First-principles data

| Crystal | Symmetry | Case | Theory | Remark | Result |
|---|---|---|---|---|---|
| K2Ni2TeO6 | C2/m, monoclinic | - | r2SCAN+U | - | mean Bader charge on potassium atoms 0.86 e; mean Bader charge on nickel atoms 1.30 e; mean Bader charge on tellurium atoms 3.33 e; mean Bader charge on oxygen atoms -1.27 e |
| ThCo3 | R-3m, rhombohedral | - | r2SCAN | - | first-neighbor distance r(Co–Co) 2.43 Å; Th–Co nearest-neighbor distance 2.84 Å |
| Au(001) on CaTiO3(100) (orthorhombic perovskite structure) | - | - | r2SCAN+rVV10 | this method failed a lab check: a work of adhesion's change between two substrates | ideal work of separation 0.82 J/m2; effective work of adhesion min(W_sep, 2γ_metal) 0.82 J/m2; θ_c 114 degrees |
| BaRh4S8 | C2/m, monoclinic | - | r2SCAN | - | energy separation ΔE to the next valence band 0.02 eV |
| KMgF3(110) on a GdGaO3(001) substrate | - | - | r2SCAN+rVV10 | - | ideal work of separation 2.20 J/m2; minimum atom–atom distance between film and substrate 2.03 Å; interface dipole -0.186 eV |
| VCu3 | Fm-3m, cubic | - | HSE06 | - | volume per atom 12.1 Å^3/atom |
| Zn3PCl2I | Pm, monoclinic | - | PBEsol+D3(BJ) | - | CBM effective mass 0.24 m_e |
| Sr2Ir3InSn4 | P-4m2, tetragonal | - | r2SCAN | - | Ir 5d orbital occupancy per atom 8.3; E_F-referenced center of mass of the occupied Ir 5d partial DOS -2.29 eV; In 5s orbital occupancy per atom 1.1; E_F-referenced center of mass of the occupied In 5s partial DOS -6.50 eV; In 5p orbital occupancy per atom 2.3; E_F-referenced center of mass of the occupied In 5p partial DOS -3.87 eV |
| ScGaO3 | P6_3cm, hexagonal | - | r2SCAN | without LO-TO splitting | ω_max(Γ) 718 cm⁻¹ |
| BaCuTeF | P4/nmm, tetragonal | - | B3LYP | - | formation energy per atom -2.19 eV per atom |
| NdN | P6_3mc, hexagonal | - | a switching path (energies and Berry phases in r2SCAN) | - | theoretical polarization switching field 1.5 MV/cm |
| ordered Mg0.5Cd0.5Te | Cm, monoclinic | In-for-Cd substitution, site 2a at 0.75 0 0.25 | DD-RSH-CAM | further charges may be stable | (1+/1−) CTL above the VBM 2.39 eV; (1+/1−) CTL below the CBM 0.54 eV |
| CsK2PdF5 | P4/mbm, tetragonal | holes | r2SCAN + spin-orbit coupling | The holes are so heavy that they may hop rather than move in bands, which the calculation assumes | Seebeck coefficient at 600 K and a carrier concentration of 1e+18 cm⁻³ 876 μV K⁻¹; Seebeck coefficient at 600 K and a carrier concentration of 1e+19 cm⁻³ 677 μV K⁻¹; Seebeck coefficient at 600 K and a carrier concentration of 1e+20 cm⁻³ 479 μV K⁻¹; Seebeck coefficient at 600 K and a carrier concentration of 1e+21 cm⁻³ 280 μV K⁻¹ |
| Ag2CuF4 | C2/m, monoclinic | - | r2SCAN | - | elastic modulus c11 107 GPa; elastic modulus c12 50.8 GPa; elastic modulus c13 92.2 GPa; elastic modulus c22 64.0 GPa; elastic modulus c23 46.7 GPa; elastic modulus c33 221 GPa |
| Cu2AgAu4 | Pbam, orthorhombic | - | r2SCAN | - | mean atoms-in-molecules (AIM) basin volume for Cu 11.2 Å^3; mean atoms-in-molecules (AIM) basin volume for Ag 16.5 Å^3; mean atoms-in-molecules (AIM) basin volume for Au 19.3 Å^3 |
| Ni(100) on a ferroelectric orthorhombic HfO2(100) substrate | - | - | r2SCAN+rVV10 | - | minimum atom–atom distance between film and substrate 1.97 Å; interface dipole 0.499 eV |
| ordered BeSn0.5Si0.5As2 | I-4, tetragonal | holes | r2SCAN + spin-orbit coupling | The undoped crystal's own electrons and holes change the coefficient by 10 μV/K or more up to 10¹⁸ per cm³ at 900 K, and the second set's often at heavier doping and lower temperature too. Those values hang on the gap, and on giving electrons and holes the same relaxation time. r2SCAN usually makes a gap too narrow. HSE06 gives these bands a gap of 1.20 eV | Seebeck coefficient at 300 K and a carrier concentration of 1e+18 cm⁻³ 368 μV K⁻¹; Seebeck coefficient at 300 K and a carrier concentration of 1e+19 cm⁻³ 204 μV K⁻¹; Seebeck coefficient at 300 K and a carrier concentration of 1e+20 cm⁻³ 97 μV K⁻¹; Seebeck coefficient at 300 K and a carrier concentration of 1e+21 cm⁻³ 36 μV K⁻¹ |
| Pt2CoAl | I4/mmm | - | r2SCAN | - | spontaneous magnetization 0.46 T; spin polarisation P(E_F) -9 % |
| RbCu2I3 | Cmcm, orthorhombic | - | r2SCAN | - | shear modulus G 7 GPa; Young's modulus 18 GPa |
| Sc2GaVO6 | R3, rhombohedral | - | r2SCAN+U | - | shear modulus G 38.8 GPa; Young's modulus 109 GPa; Poisson's ratio σ 0.41; density ρ 4.74 g/cm^3; bulk modulus −V(∂P/∂V) 195 GPa; universal anisotropy index A^U 6.6 |
| Au3O2(CO3)2 | P2_1/c, monoclinic | - | r2SCAN | - | separation of the two highest valence bands in the VBM spin channel 0.00 eV |
| Ag2ZnGeSe4 | I-4, tetragonal | holes | HSE06 + spin-orbit coupling | - | Seebeck coefficient at 900 K and a carrier concentration of 1e+18 cm⁻³ 682 μV K⁻¹; Seebeck coefficient at 900 K and a carrier concentration of 1e+19 cm⁻³ 486 μV K⁻¹; Seebeck coefficient at 900 K and a carrier concentration of 1e+20 cm⁻³ 297 μV K⁻¹; Seebeck coefficient at 900 K and a carrier concentration of 1e+21 cm⁻³ 140 μV K⁻¹ |
| ScMgAgAl | F-43m, cubic | - | r2SCAN | - | mean Bader charge on scandium atoms 1.40 e; mean Bader charge on magnesium atoms 1.55 e; mean Bader charge on silver atoms -1.58 e; mean Bader charge on aluminum atoms -1.37 e |
| ordered CdSe0.25S0.75 | R3m, rhombohedral | negative charge carriers (e⁻) | HSE06 + spin-orbit coupling | - | Seebeck coefficient at 300 K and a carrier concentration of 1e+18 cm⁻³ -258 μV K⁻¹; Seebeck coefficient at 300 K and a carrier concentration of 1e+19 cm⁻³ -97 μV K⁻¹; Seebeck coefficient at 300 K and a carrier concentration of 1e+20 cm⁻³ -25 μV K⁻¹ |